Calculated properties

DFT (r2SCAN) run on Mg3PdPt2 (P4/mmm, no. 123) finished: volume of the conventional unit cell = 93.06 Å³, number of atoms in the cell = 6, volume per atom = 15.51 Å³
r2SCAN+rVV10 run on Y8PdS3 (P63mc) finished: volume of the conventional unit cell (Z = 2) = 644.2 Å³
r2SCAN+D4 run on GeSb2Te (R3m) finished: volume of the conventional unit cell (hexagonal axes, 12 atoms) = 363.0 Å³, volume per atom = 30.25 Å³
BLYP run on Ba2Sc2P2O (I4/mmm) finished: volume of the conventional unit cell = 388.3 Å³, number of atoms in the cell = 14
PET-OMAD-S (machine-learned potential) run on SrRhGa (P4/nmm, no. 129) finished: volume of the conventional unit cell (6 atoms) = 137.9 Å³
HSEsol run on CsVWO6 (Cc, no. 9) finished: volume of the conventional unit cell = 513.0 Å³, number of formula units Z = 4
DFT-PBE run on Dy3CoAlS7 (P63, no. 173) finished: volume of the conventional unit cell (Z = 2) = 482.4 Å³
DFT (r2SCAN) run on antiperovskite Sm3AlC finished: volume of the conventional unit cell = 126.2 Å³, number of atoms in the cell = 5
GFN1-xTB (tight binding) run on Ag2CdI4 (P-42m) finished: volume of the conventional unit cell (Z = 1) = 268.4 Å³, volume per atom = 38.34 Å³
DFT-PBEsol run on Sr2HfSnO6 (I4/m) finished: volume of the conventional unit cell (20 atoms) = 267.2 Å³
PET-OMat-S (machine-learned potential) run on Ni2Cu (P-3m1, no. 164) finished: volume of the conventional unit cell = 33.15 Å³, number of atoms in the cell = 3
r2SCAN+rVV10 run on LiAcNI (R3m, no. 160) finished: volume of the conventional unit cell (hexagonal axes, 12 atoms) = 302.0 Å³, volume per atom = 25.17 Å³
PET-OMat-S (machine-learned potential) run on Mg2Hg3SeTe4 (Immm) finished: volume of the conventional unit cell = 546.1 Å³, number of formula units Z = 2
DFT-PBEsol run on B3 zinc oxide finished: volume of the conventional unit cell (8 atoms) = 94.27 Å³, volume per atom = 11.78 Å³
DFT (r2SCAN) run on LaAg3Al2 (Cmmm, no. 65) finished: volume of the conventional unit cell = 241.8 Å³, number of formula units Z = 2
WC run on Sr2AuP (Fm-3m, no. 225) finished: volume of the conventional unit cell (16 atoms) = 406.9 Å³, volume per atom = 25.43 Å³